r2SCAN predicts that Ca₄In₂Te₅ (P-3m1, no. 164) has a unit cell volume of 368.0 Å³ and a number of formula units Z of 1.